Computed values

intermetallic RhCo3Ag3Cu (space group #115) by DFT (r2SCAN) (remark: another spin order may be lower) -> magnetic moment per formula unit 6.67 μB
thallium aluminum iodide (TlAlI4) (space group #4) by DFT-PBE -> magnetic moment per formula unit 0.00 μB
chromium bromide (CrBr2) (space group #12) by r²SCAN+U+rVV10 -> magnetic moment per formula unit 0.00 μB
CrVO4 (space group Cc) by HSE06+D3 -> magnetic moment per formula unit 3.0 μB
lithium iron titanium oxide (LiFeTi2O6) (space group #146) by Hartree-Fock (remark: not the ground state) -> magnetic moment per formula unit 5.0 μB
calcium yttrium carbide (CaY3C6) (space group #161) by DFT (r2SCAN) -> magnetic moment per formula unit 0.00 μB
MnCoPtPd (space group Pmm2) by DFT-PBEsol -> magnetic moment per formula unit 0.00 μB
Ru7IrB16 (space group Imm2) by DFT (r2SCAN) -> magnetic moment per formula unit 0.00 μB
thallium gadolinium titanium oxide (TlGdTi2O6) (space group #31) by DFT (r2SCAN) (remark: the magnetic order is undecided) -> magnetic moment per formula unit 7.0 μB
strontium silver magnesium fluoride (SrAgMgF6) (space group #102) by DFT (r2SCAN) -> magnetic moment per formula unit 0.00 μB
sodium manganese arsenide (NaMn4As3) (space group #123) by DFT-PBE -> magnetic moment per formula unit 0.00 μB
lanthanum nickel oxide (La2NiO4) (space group #139) by r²SCAN+U -> magnetic moment per formula unit 0.00 μB
NaLa4VO8 (space group Cmmm) by DFT (r2SCAN) -> magnetic moment per formula unit 0.00 μB
intermetallic Y3Rh8Ga3 (space group #221) by DFT (r2SCAN) -> magnetic moment per formula unit 0.00 μB
copper antimonide (Cu5Sb2) (space group #72) by DFT (r2SCAN) -> magnetic moment per formula unit 0.00 μB
cobalt nickel platinum germanide (CoNi3PtGe) (space group #156) by DFT (r2SCAN) (remark: another spin order may be lower) -> magnetic moment per formula unit 2.91 μB
thallium titanium oxide (Tl2TiO5) (space group #62) by hybrid DFT (HSE06) -> magnetic moment per formula unit 0.00 μB
RbCu2I3 (space group Pnma) by r²SCAN+rVV10 -> magnetic moment per formula unit 0.00 μB
rubidium potassium cadmium fluoride (Rb2KCdF5) (space group #123) by DFT (r2SCAN) -> magnetic moment per formula unit 0.00 μB
cobalt gold oxide (Co3AuO6) (space group #14) by r²SCAN+U -> magnetic moment per formula unit 4.0 μB
intermetallic MnFe3Ni (space group #160) by hybrid DFT (HSE06) (remark: another spin order may be lower) -> magnetic moment per formula unit 11.05 μB
rock-salt LiCl (space group Fm-3m) by r²SCAN0 -> magnetic moment per formula unit 0.00 μB
barium strontium carbide (Ba3SrC6) (space group #8) by r²SCAN+rVV10 -> magnetic moment per formula unit 0.00 μB
Cs3Li2NpBr9 (space group P-3m1) by r²SCAN+U -> magnetic moment per formula unit 0.00 μB
manganese iron oxide (MnFeO2) (space group #12) by r²SCAN+U -> magnetic moment per formula unit 0.00 μB
nickel chromium oxide (NiCrO3) (space group #2) by r²SCAN+U (remark: the magnetic order is undecided) -> magnetic moment per formula unit 0.00 μB
scandium ruthenium boride (Sc2RuB2) (space group #65) by DFT (r2SCAN) -> magnetic moment per formula unit 0.00 μB
KRh2Te2 (space group I4/mmm) by r²SCAN+rVV10 -> magnetic moment per formula unit 0.00 μB
rubidium copper titanium fluoride (Rb2CuTi2F12) (space group #12) by r²SCAN+U (remark: the magnetic order is undecided) -> magnetic moment per formula unit 1.00 μB
intermetallic Mn5Ga2Sn (space group #119) by DFT-PBEsol (remark: not the ground state) -> magnetic moment per formula unit 0.00 μB
λ-MnO2 by r²SCAN+U -> magnetic moment per formula unit 3.0 μB
barium manganese niobium oxide (Ba2MnNbO6) (space group #139) by DFT (r2SCAN) -> magnetic moment per formula unit 0.00 μB